First-principles data

Compound; Symmetry; Method; Remark; Result
CaPdZnGa; R3m; r2SCAN; -; "Ca-3d N(EF) per eV per Ca atom 0.44; Pd-4d N(EF) per eV per Pd atom 0.23; Zn-3d N(EF) per eV per Zn atom 0.011; Ga-4s N(EF) per eV per Ga atom 0.039; Ga-4p N(EF) per eV per Ga atom 0.87"
Li4NbO5; P1; r2SCAN; -; "G 48 GPa; E 121 GPa"
amorphous Hf80La20 oxide; -; r²SCAN+rVV10; a learned potential made the glass; "dielectric constant (electronic part) 4.30; static dielectric constant (electronic + ionic) 21.2"
orthorhombic GdNiSi2; Cmcm; r2SCAN; -; "average atomic basin volume of gadolinium from Bader analysis 16.6 Å³; average atomic basin volume of nickel from Bader analysis 14.7 Å³; average atomic basin volume of silicon from Bader analysis 17.1 Å³"